Computed values

CaLaCrMoO6 in Pc by r²SCAN+U => B/G 2.20, longitudinal speed of sound 7.13 km s⁻¹, shear wave velocity 3.80 km s⁻¹, average sound velocity 4.24 km s⁻¹, Debye temperature 552 K, κL,min 1.6 W/m-K
Ta4MnSi in P4/mcc by r²SCAN (remark: metallic, and in good metals electrons carry most of the heat) => B/G 1.83, longitudinal speed of sound 5.11 km s⁻¹, shear wave velocity 2.87 km s⁻¹, average sound velocity 3.20 km s⁻¹, Debye temperature 376 K, κL,min 0.94 W/m-K
InPd6As in P4/mmm, #123 by r²SCAN (remark: metallic, and in good metals electrons carry most of the heat) => B/G 3.68, longitudinal speed of sound 4.52 km s⁻¹, shear wave velocity 2.02 km s⁻¹, average sound velocity 2.28 km s⁻¹, Debye temperature 272 K, κL,min 0.77 W/m-K
C10H8O6Zn in C2/c, #15 by r²SCAN+rVV10 => B/G 2.42, longitudinal speed of sound 3.43 km s⁻¹, shear wave velocity 1.77 km s⁻¹, average sound velocity 1.98 km s⁻¹, Debye temperature 274 K, κL,min 0.84 W/m-K
Hf2TaVGe2 in Immm by r²SCAN (remark: metallic, and in good metals electrons carry most of the heat) => B/G 1.97, longitudinal speed of sound 4.87 km s⁻¹, shear wave velocity 2.68 km s⁻¹, average sound velocity 2.99 km s⁻¹, Debye temperature 344 K, κL,min 0.85 W/m-K
ordered Sr0.25Ca0.75MnO3 in Pm, #6 by r²SCAN+U => B/G 1.73, longitudinal speed of sound 8.32 km s⁻¹, shear wave velocity 4.75 km s⁻¹, average sound velocity 5.28 km s⁻¹, Debye temperature 719 K, κL,min 2.1 W/m-K
GaNi6Sc2 in C2/m, #12 by r²SCAN (remark: metallic, and in good metals electrons carry most of the heat) => B/G 3.09, longitudinal speed of sound 5.58 km s⁻¹, shear wave velocity 2.65 km s⁻¹, average sound velocity 2.98 km s⁻¹, Debye temperature 376 K, κL,min 1.1 W/m-K
Li2KPSe4 in I-42m, #121 by r²SCAN+rVV10 => B/G 1.81, longitudinal speed of sound 3.80 km s⁻¹, shear wave velocity 2.14 km s⁻¹, average sound velocity 2.38 km s⁻¹, Debye temperature 245 K, κL,min 0.54 W/m-K
Ca2NiCu4Ga3 in P-4m2 by r²SCAN (remark: metallic, and in good metals electrons carry most of the heat) => B/G 3.98, longitudinal speed of sound 4.35 km s⁻¹, shear wave velocity 1.89 km s⁻¹, average sound velocity 2.13 km s⁻¹, Debye temperature 248 K, κL,min 0.69 W/m-K
AgCuPd2 in P4/mmm, #123 by r²SCAN (remark: metallic, and in good metals electrons carry most of the heat) => B/G 3.86, longitudinal speed of sound 4.35 km s⁻¹, shear wave velocity 1.91 km s⁻¹, average sound velocity 2.15 km s⁻¹, Debye temperature 262 K, κL,min 0.76 W/m-K
NaH2PO4·H2O in Pna21, #33 by r²SCAN => B/G 2.07, longitudinal speed of sound 5.24 km s⁻¹, shear wave velocity 2.84 km s⁻¹, average sound velocity 3.17 km s⁻¹, Debye temperature 440 K, κL,min 1.3 W/m-K
CrCu2Te4 in I-42m, #121 by r²SCAN+rVV10 (remark: metallic, and in good metals electrons carry most of the heat) => B/G 2.15, longitudinal speed of sound 2.62 km s⁻¹, shear wave velocity 1.40 km s⁻¹, average sound velocity 1.57 km s⁻¹, Debye temperature 157 K, κL,min 0.34 W/m-K